crystal, space group, method, magnetic moment per formula unit [μB]
trigonal Mg2Nb2CSe2Cl2, "P-3m1, no. 164", optB86b-vdW, 0.00